When ThMnPN (space group P4/nmm, #129) is calculated with r²SCAN, the Th–N nearest-neighbor distance is 2.33 Å and the Mn–P nearest-neighbor distance is 2.44 Å.
When ZrPt₉Sn₂ (space group P4/mmm, #123) is calculated with r²SCAN, the Pt–Pt nearest-neighbor distance is 2.82 Å, the Zr–Pt nearest-neighbor distance is 2.82 Å and the Pt–Sn nearest-neighbor distance is 2.84 Å.
When Ta₆NiRh₅ (space group Immm, #71) is calculated with r²SCAN, the Ta–Rh nearest-neighbor distance is 2.72 Å and the Ta–Ni nearest-neighbor distance is 2.75 Å.
When NbRh₃In₂ (space group P4/mmm, #123) is calculated with r²SCAN, the Nb–Rh nearest-neighbor distance is 2.77 Å and the Rh–In nearest-neighbor distance is 2.77 Å.
We ran r2SCAN+rVV10 on C₅H₃NO₃S (space group Pna2₁, #33) and found that its C–H nearest-neighbor distance is 1.08 Å, its C–O nearest-neighbor distance is 1.22 Å, its O–N nearest-neighbor distance is 1.23 Å, its C–C nearest-neighbor distance is 1.38 Å and its C–S nearest-neighbor distance is 1.71 Å.
When Ba₇Sb₃O₂ (space group I4/mmm, #139) is calculated with r2SCAN+rVV10, the Ba–O nearest-neighbor distance is 2.66 Å and the Ba–Sb nearest-neighbor distance is 3.48 Å.
When NpBr₂Cl₂ (space group Cmmm, #65) is calculated with r2SCAN+rVV10, the Np–Br nearest-neighbor distance is 2.66 Å and the Np–Cl nearest-neighbor distance is 2.70 Å.
We ran r2SCAN+rVV10 on C₂₆H₂₉NO₆ (space group P1, #1) and found that its H–O nearest-neighbor distance is 0.98 Å, its C–H nearest-neighbor distance is 1.08 Å, its H–N nearest-neighbor distance is 1.08 Å, its C–O nearest-neighbor distance is 1.26 Å and its C–C nearest-neighbor distance is 1.33 Å.
When Nb₄Ru₅In (space group P4/mmm, #123) is calculated with r²SCAN, the Nb–Ru nearest-neighbor distance is 2.68 Å and the Ru–In nearest-neighbor distance is 2.84 Å.
We ran r²SCAN on Y₂Rh₂Al (space group Immm, #71) and found that its Rh–Al nearest-neighbor distance is 2.53 Å and its Y–Rh nearest-neighbor distance is 2.94 Å.
We ran r²SCAN on ordered ZnW₀.₅Mo₀.₅N₂ (space group P6̄m2, #187) and found that its Mo–N nearest-neighbor distance is 2.12 Å, its W–N nearest-neighbor distance is 2.12 Å and its Zn–N nearest-neighbor distance is 2.17 Å.
When Zr4As3P (space group R-3m) is calculated with r²SCAN, the Zr–P nearest-neighbor distance is 2.62 Å and the Zr–As nearest-neighbor distance is 2.69 Å.
When Ru₂TaSn (space group I4/mmm, #139) is calculated with r²SCAN, the Ru–Sn nearest-neighbor distance is 2.76 Å and the Ru–Ta nearest-neighbor distance is 2.76 Å.
We ran r²SCAN on La₄InSnN (space group Cmcm, #63) and found that its La–N nearest-neighbor distance is 2.51 Å, its La–Sn nearest-neighbor distance is 3.24 Å and its La–In nearest-neighbor distance is 3.41 Å.
We ran r²SCAN on MnCoB3 (space group Cmcm) and found that its B–B nearest-neighbor distance is 1.73 Å, its Co–B nearest-neighbor distance is 2.03 Å and its Mn–B nearest-neighbor distance is 2.27 Å.
We ran r2SCAN+U on Li₄CoF₇ (space group Imm2, #44) and found that its Li–F nearest-neighbor distance is 1.76 Å and its Co–F nearest-neighbor distance is 1.92 Å.
We ran r²SCAN on LaAu₂Ga (space group P6₃/mmc, #194) and found that its Au–Ga nearest-neighbor distance is 2.78 Å and its La–Au nearest-neighbor distance is 3.13 Å.
When KTiF₄ (space group Pnma, #62) is calculated with r2SCAN+U, the Ti–F nearest-neighbor distance is 1.90 Å and the K–F nearest-neighbor distance is 2.64 Å.
When L10 manganese aluminum is calculated with r²SCAN, the Mn–Al nearest-neighbor distance is 2.66 Å.
We ran r²SCAN on barium digermanide (space group P3̄m1, #164) and found that its Ge–Ge nearest-neighbor distance is 2.62 Å and its Ba–Ge nearest-neighbor distance is 3.31 Å.
When K₃ScIn₂O₆ (space group C2/m, #12) is calculated with r²SCAN, the Sc–O nearest-neighbor distance is 2.16 Å, the In–O nearest-neighbor distance is 2.22 Å and the K–O nearest-neighbor distance is 2.69 Å.
When C₅H₅Cl₂N₃ (space group Iba2, #45) is calculated with r2SCAN+rVV10, the H–N nearest-neighbor distance is 1.01 Å, the C–H nearest-neighbor distance is 1.08 Å, the C–N nearest-neighbor distance is 1.34 Å, the C–C nearest-neighbor distance is 1.38 Å and the C–Cl nearest-neighbor distance is 1.73 Å.
When EuGeF₆ (space group Fm3̄m, #225) is calculated with r²SCAN, the Ge–F nearest-neighbor distance is 1.80 Å and the Eu–F nearest-neighbor distance is 2.41 Å.
We ran r2SCAN+rVV10 on C₁₅H₁₃ClN₄O (space group P1̄, #2) and found that its H–N nearest-neighbor distance is 1.02 Å, its C–H nearest-neighbor distance is 1.08 Å, its C–O nearest-neighbor distance is 1.24 Å, its C–N nearest-neighbor distance is 1.31 Å, its C–C nearest-neighbor distance is 1.38 Å and its C–Cl nearest-neighbor distance is 1.74 Å.